DFT-r2SCAN run on manganese ruthenium zinc phosphide Mn3Ru3ZnP4 (space group P-6m2) finished: E above hull = 67 meV atom⁻¹, cohesive energy of the solid = 4.51 eV/atom, DOS at EF = 0.54 per eV per atom, band-structure Sommerfeld coefficient γ_band = 14.0 mJ/(mol K²), mass density = 7.45 g/cc
DFT-r2SCAN run on Zr2FeCoIr2Al2 (space group P-4m2) finished: E above hull = 93 meV atom⁻¹, cohesive energy of the solid = 6.01 eV/atom, DOS at EF = 0.14 per eV per atom, band-structure Sommerfeld coefficient γ_band = 2.72 mJ/(mol K²), mass density = 10.22 g/cc, formation enthalpy with spin-orbit coupling = -0.723 eV/atom
DFT-r2SCAN run on Sr5Al2Sn5 intermetallic (space group C2/m) finished: E above hull = 92 meV atom⁻¹, cohesive energy of the solid = 3.28 eV/atom, DOS at EF = 0.41 per eV per atom, band-structure Sommerfeld coefficient γ_band = 11.6 mJ/(mol K²), mass density = 4.65 g/cc, formation enthalpy with spin-orbit coupling = -0.572 eV/atom
DFT-r2SCAN run on silver indium tin sulfide AgIn3Sn2S8 (space group R3m) finished: E above hull = 57 meV atom⁻¹, cohesive energy of the solid = 3.44 eV/atom, DOS at EF = 0.05 per eV per atom, band-structure Sommerfeld coefficient γ_band = 1.7 mJ/(mol K²), mass density = 4.71 g/cc, formation enthalpy with spin-orbit coupling = -0.565 eV/atom
DFT-r2SCAN run on Sc4Au2In5 intermetallic (space group P2/m) finished: E above hull = 27 meV atom⁻¹, cohesive energy of the solid = 3.79 eV/atom, DOS at EF = 0.46 per eV per atom, band-structure Sommerfeld coefficient γ_band = 11.9 mJ/(mol K²), mass density = 7.91 g/cc, formation enthalpy with spin-orbit coupling = -0.633 eV/atom
DFT-r2SCAN run on cobalt nickel palladium nitride CoNi2PdN (space group P4/mmm) finished: E above hull = 1 meV atom⁻¹, cohesive energy of the solid = 4.60 eV/atom, DOS at EF = 0.82 per eV per atom, band-structure Sommerfeld coefficient γ_band = 9.60 mJ/(mol K²), mass density = 9.14 g/cc
DFT-r2SCAN run on PdCuGa5 intermetallic (space group C2/c) finished: E above hull = 122 meV atom⁻¹, cohesive energy of the solid = 3.29 eV/atom, DOS at EF = 0.21 per eV per atom, band-structure Sommerfeld coefficient γ_band = 3.43 mJ/(mol K²), mass density = 7.46 g/cc
DFT-r2SCAN run on MgNb2C (space group P63/mmc) finished: E above hull = 98 meV atom⁻¹, cohesive energy of the solid = 5.89 eV/atom, DOS at EF = 0.33 per eV per atom, band-structure Sommerfeld coefficient γ_band = 3.16 mJ/(mol K²), mass density = 5.76 g/cc
DFT-r2SCAN run on Mg3Ga4Al intermetallic (space group Pmma) finished: E above hull = 86 meV atom⁻¹, cohesive energy of the solid = 2.57 eV/atom, DOS at EF = 0.37 per eV per atom, band-structure Sommerfeld coefficient γ_band = 6.96 mJ/(mol K²), mass density = 4.35 g/cc
DFT-r2SCAN run on Ti5TaOs4 intermetallic (space group P4/mmm) finished: E above hull = 16 meV atom⁻¹, cohesive energy of the solid = 7.03 eV/atom, DOS at EF = 0.45 per eV per atom, band-structure Sommerfeld coefficient γ_band = 10.5 mJ/(mol K²), mass density = 12.94 g/cc, formation enthalpy with spin-orbit coupling = -0.635 eV/atom
r2SCAN+rVV10 run on ZnC (space group P63/mmc) finished: E above hull = 90 meV atom⁻¹, cohesive energy of the solid = 4.61 eV/atom, DOS at EF = 0.14 per eV per atom, band-structure Sommerfeld coefficient γ_band = 0.64 mJ/(mol K²), mass density = 4.89 g/cc
DFT-r2SCAN run on CeIr5 (space group P6/mmm) finished: E above hull = 59 meV atom⁻¹, cohesive energy of the solid = 6.98 eV/atom, DOS at EF = 1.10 per eV per atom, band-structure Sommerfeld coefficient γ_band = 15.54 mJ/(mol K²), mass density = 17.58 g/cc, formation enthalpy with spin-orbit coupling = -0.398 eV/atom
DFT-r2SCAN run on Zr2Ga2Al (space group P4/mbm) finished: E above hull = 39 meV atom⁻¹, cohesive energy of the solid = 4.77 eV/atom, DOS at EF = 0.31 per eV per atom, band-structure Sommerfeld coefficient γ_band = 3.70 mJ/(mol K²), mass density = 6.34 g/cc
DFT-r2SCAN run on Sc2Zr3Zn2 intermetallic (space group R3m) finished: E above hull = 62 meV atom⁻¹, cohesive energy of the solid = 4.18 eV/atom, DOS at EF = 0.30 per eV per atom, band-structure Sommerfeld coefficient γ_band = 4.97 mJ/(mol K²), mass density = 5.66 g/cc
DFT-r2SCAN run on Y3Zn2Al intermetallic (space group P4/mmm) finished: E above hull = 6 meV atom⁻¹, cohesive energy of the solid = 3.56 eV/atom, DOS at EF = 0.72 per eV per atom, band-structure Sommerfeld coefficient γ_band = 10.26 mJ/(mol K²), mass density = 5.13 g/cc
DFT-r2SCAN run on platinum zirconium germanide Pt2ZrGe (space group Cmcm) finished: E above hull = 63 meV atom⁻¹, cohesive energy of the solid = 6.18 eV/atom, DOS at EF = 0.42 per eV per atom, band-structure Sommerfeld coefficient γ_band = 4.00 mJ/(mol K²), mass density = 13.67 g/cc, formation enthalpy with spin-orbit coupling = -0.928 eV/atom
DFT-r2SCAN run on Hf6TaSn (space group Pm-3) finished: E above hull = 89 meV atom⁻¹, cohesive energy of the solid = 6.23 eV/atom, DOS at EF = 1.18 per eV per atom, band-structure Sommerfeld coefficient γ_band = 22.24 mJ/(mol K²), mass density = 13.23 g/cc, formation enthalpy with spin-orbit coupling = -0.058 eV/atom
DFT-r2SCAN run on NiPd5Zn4 (space group P4/mmm) finished: E above hull = 36 meV atom⁻¹, cohesive energy of the solid = 3.57 eV/atom, DOS at EF = 0.37 per eV per atom, band-structure Sommerfeld coefficient γ_band = 8.7 mJ/(mol K²), mass density = 10.31 g/cc
DFT-r2SCAN run on BaIr2In8 (space group C2/m) finished: E above hull = 108 meV atom⁻¹, cohesive energy of the solid = 3.52 eV/atom, DOS at EF = 0.31 per eV per atom, band-structure Sommerfeld coefficient γ_band = 8.0 mJ/(mol K²), mass density = 8.63 g/cc, formation enthalpy with spin-orbit coupling = -0.296 eV/atom
DFT-r2SCAN run on Li3PaU3S8 (space group R-3m) finished: E above hull = 56 meV atom⁻¹, cohesive energy of the solid = 5.16 eV/atom, DOS at EF = 0.19 per eV per atom, band-structure Sommerfeld coefficient γ_band = 6.6 mJ/(mol K²), mass density = 5.87 g/cc, formation enthalpy with spin-orbit coupling = -1.742 eV/atom
DFT-r2SCAN run on niobium tin antimonide Nb6SnSb (space group Amm2) finished: E above hull = 89 meV atom⁻¹, cohesive energy of the solid = 5.76 eV/atom, DOS at EF = 0.54 per eV per atom, band-structure Sommerfeld coefficient γ_band = 10.24 mJ/(mol K²), mass density = 8.85 g/cc, formation enthalpy with spin-orbit coupling = -0.209 eV/atom
DFT-r2SCAN run on Y2ScMg intermetallic (space group P4/mmm) finished: E above hull = 44 meV atom⁻¹, cohesive energy of the solid = 3.51 eV/atom, DOS at EF = 0.87 per eV per atom, band-structure Sommerfeld coefficient γ_band = 8.24 mJ/(mol K²), mass density = 3.59 g/cc
DFT-r2SCAN run on Ta2V3Rh (space group P63/mmc) finished: E above hull = 0.0 meV atom⁻¹, cohesive energy of the solid = 6.21 eV/atom, DOS at EF = 0.86 per eV per atom, band-structure Sommerfeld coefficient γ_band = 12.24 mJ/(mol K²), mass density = 11.42 g/cc, formation enthalpy with spin-orbit coupling = -0.318 eV/atom
DFT-r2SCAN run on LaY2In (space group Imm2) finished: E above hull = 82 meV atom⁻¹, cohesive energy of the solid = 3.94 eV/atom, DOS at EF = 0.85 per eV per atom, band-structure Sommerfeld coefficient γ_band = 8.00 mJ/(mol K²), mass density = 5.70 g/cc